When substitutional Li on the Zn site in chalcopyrite ZnGeP2 in I-42d is calculated with r2SCAN with HSE06 band edges, the acceptor ionization energy (0/-) is 0.03 eV and the transition level ε(0/-) measured down from the CBM is 1.86 eV.

We ran DFT-r2SCAN on LaTiSbO6 in P312 and found that its IIR of the most intense line is 2519 km/mol per formula unit, its volume-normalised total infrared band strength is 79.61 km/mol per Å³, its strongest IR peak intensity normalized to the sum of all IR intensities is 26 % and its maximum zone-center phonon frequency without the nonanalytic correction is 680 cm^-1.

We ran DFT-r2SCAN on W6Ge in C2/m and found that its atomic volume is 16.6 Å3/atom.

We ran DFT-r2SCAN on BaMg4Mn6O15 in Im-3m and found that its site-averaged Mn spin moment (incl. induced contributions) is 3.65 Bohr magnetons.

We ran r2SCAN+rVV10 on MgZnSnSe4 in I-4 and found that its bulk modulus is 37 GPa.

We ran r2SCAN+D3(BJ)-ATM on CaMg2CdO4 in Cmmm (biaxial ε∥ = -1.5%, (001) plane) and found that its calculated lowest direct bandgap is 3.747 eV.

We ran DFT-r2SCAN on Fe2Pd in Immm and found that its theoretical density is 9.12 g/cm3, its E_compound − E_competing phases is 41 meV atom⁻¹, its cohesive energy of the solid is 4.52 eV per atom and its density of states at the Fermi level is 0.65 per eV per atom.

We ran DFT-r2SCAN on UMnB4 in Pbam and found that its magnitude of the U spin magnetic moment with spin-orbit coupling is 1.25 Bohr magnetons and its magnitude of the Mn spin magnetic moment with spin-orbit coupling is 1.63 Bohr magnetons.

When Se in C222_1 is calculated with r2SCAN+rVV10, the ΔE(VB1–VB2) is 0.00 eV.

When TlAgS in Pnma is calculated with r2SCAN with spin–orbit coupling (remark: The undoped crystal's own electrons and holes change the coefficient by 10 μV/K or more up to 10¹⁸ per cm³ at 600 K and up to 10¹⁹ at 900 K, and the second set's often at heavier doping and lower temperature too. Those values, of which some even have their sign reversed, hang on the gap, and on giving electrons and holes the same relaxation time. r2SCAN usually makes a gap too narrow. HSE06 gives these bands a gap of 0.98 eV), the undoped electrical conductivity over relaxation time at 300 K is 4.3e-05 ×10¹⁸ per Ω m s, the undoped electrical conductivity over relaxation time at 600 K is 0.025 ×10¹⁸ per Ω m s and the undoped electrical conductivity over relaxation time at 900 K is 0.27 ×10¹⁸ per Ω m s.

We ran DFT-HSE06 on CuO in P4_2/mmc and found that its calculated lowest direct bandgap is 3.09 eV.

When an O monovacancy in GdFeO3-type BiRhO3 (crystallographic site 8d, x/a = 0.19, y/b = 0.54, z/c = 0.67) is calculated with r2SCAN with HSE06 band edges, the acceptor ionization energy (0/-) is 1.03 eV, the transition level ε(0/-) measured down from the CBM is 0.68 eV, the transition level ε(-/2-) measured from the VBM is 1.54 eV and the transition level ε(-/2-) measured down from the CBM is 0.17 eV.

We ran r2SCAN+U on Sr3CoFeO5 in Cm and found that its theoretical density is 5.27 g/cm3 and its E_compound − E_competing phases is 56 meV atom⁻¹.

When HIO3 in P2_12_12_1 is calculated with r2SCAN and r2SCAN+rVV10, the εs is 9.5. As measured, HIO3 (P212121) has a static permittivity of 7.5 (at 1 kHz).

When Ca3AgAu6Ge4 in Imm2 is calculated with DFT-r2SCAN, the unscreened Drude plasma energy is 3.66 eV, the smallest principal Drude plasma energy ħω_p is 2.85 eV, the lowest plasmon excitation energy is 12.55 eV, the plasmonic quality factor −ε1/ε2 at 633 nm is 0.08, the solar absorptance of an opaque sample is 43 % and the visible transmittance T_vis at a film thickness of 10 nm is 24 %.

We ran DFT-HSE06 on FePO4·H2O in C2/c and found that its electronic dielectric constant is 3.27, its refractive index n is 1.81, its optical anisotropy Δn is 0.224, its below-gap reflectance is 0.083 and its electronic polarizability is 9.03 Å³ per formula unit.